First-principles data

Fe$_2$Ir in C2/m / PBEsol (remark: doubtful: it relaxed to a cell whose proportions differ from the given one's by over 8%) / unit-cell volume (Z = 4): 144.1 Å³
ScAl$_4$N$_5$ in I$\bar{4}$m2 / PBEsol / volume of the unit cell: 223.7 Å³ / number of formula units Z: 2
CoFe$_2$GeO$_6$ in R3 / r²SCAN+U / volume of the conventional unit cell (hexagonal axes, 30 atoms): 298.5 Å³
AmSb$_3$O$_9$ in Cmcm / r²SCAN / cell volume (Z = 4): 675.5 Å³
NiTeO3 in Pnma / r²SCAN+U / unit cell volume (20 atoms): 234.8 Å³
AgCuAlIn3 in I212121 / PET-OMat-S (machine-learned potential) / unit cell volume: 523.7 Å³ / number of atoms in the cell: 24 / volume per atom: 21.82 Å³
Sc3Ag3VS8 in R-3m / HISS (remark: doubtful) / unit-cell volume (hexagonal axes): 901.2 Å³ / number of atoms in the cell: 45 / volume per atom: 20.03 Å³
Pd6GeSi2 in P-62m / SevenNet-0 (machine-learned potential) / unit cell volume (Z = 1): 134.6 Å³
HfZrTi2S8 in P2/m / r²SCAN+D3(BJ) / conventional cell volume: 248.8 Å³ / number of formula units Z: 1
wurtzite CdSe / r²SCAN / cell volume (4 atoms): 115.6 Å³ / volume per atom: 28.89 Å³
Ba3MoS6 in C2/m / PBEsol / unit cell volume: 536.6 Å³ / number of atoms in the cell: 20
MnNi$_2$Si in Pm$\bar{3}$m / PBEsol (remark: not the ground state) / conventional cell volume: 180.4 Å³ / number of atoms in the cell: 16
BaB$_6$ in Pm$\bar{3}$m / HSEsol / cell volume V (Z = 1): 76.09 Å³
FeCo$_2$Pd$_2$ in I4/mmm / r²SCAN / unit cell volume: 128.7 Å³ / number of formula units Z: 2
Heusler MnNi2Ge in Fm-3m / PBEsol / unit cell volume (Z = 4): 186.7 Å³
LaYNi$_7$ in R3m / r²SCAN / unit cell volume (hexagonal axes, Z = 6): 769.8 Å³
Sc$_4$Rh$_3$Cu in P4/mmm / PBEsol / unit-cell volume (8 atoms): 130.4 Å³
Ni2Si in P-62m / HSEsol (remark: doubtful: it relaxed to a cell whose proportions differ from the given one's by over 8%) / volume of the unit cell: 94.90 Å³ / number of formula units Z: 3
NiCu$_2$ in P$\bar{3}$m1 / r²SCAN+rVV10 / volume of the conventional unit cell (3 atoms): 32.67 Å³ / volume per atom: 10.89 Å³
CaInSn in P6$_3$mc / r²SCAN / cell volume V (Z = 2): 178.1 Å³
AgCu$_2$Sc$_3$S$_6$ in P31m / r²SCAN / volume of the conventional unit cell (12 atoms): 229.2 Å³ / volume per atom: 19.10 Å³
ordered WS$_{1.75}$Se$_{0.25}$ in P3m1 / rev-vdW-DF2 / unit-cell volume: 219.5 Å³ / number of atoms in the cell: 12 / volume per atom: 18.29 Å³
Ag$_2$CoSiO$_4$ in I$\bar{4}$2m / r²SCAN / unit-cell volume (16 atoms): 205.4 Å³
Ta$_2$Nb$_3$N$_5$ in P$\bar{6}$m2 / PBE / unit cell volume: 109.8 Å³ / number of formula units Z: 1
YMgSn in Pnma / r²SCAN / unit cell volume (Z = 4): 304.7 Å³
ScHf$_3$N$_4$ in Pm$\bar{3}$m / r²SCAN / unit-cell volume (8 atoms): 91.92 Å³
ZrV2N3 in I4/mmm / PBE / conventional cell volume (Z = 2): 121.6 Å³ / volume per atom: 10.13 Å³
YZrCo$_2$ in P4/mmm / PET-OMat-S (machine-learned potential) / unit cell volume (4 atoms): 70.13 Å³
Sc$_2$ZnAl in P4/mmm / r²SCAN / cell volume V: 75.43 Å³ / number of formula units Z: 1
NbAlB$_4$ in P6/mmm / r²SCAN / cell volume V: 53.22 Å³ / number of formula units Z: 1
BaPb$_2$Hf$_3$O$_9$ in Cmmm / PBEsol / cell volume (30 atoms): 423.3 Å³ / volume per atom: 14.11 Å³
KMgCrSe$_3$ in P2$_1$/m / r²SCAN+rVV10 / unit cell volume: 299.5 Å³ / number of atoms in the cell: 12 / volume per atom: 24.96 Å³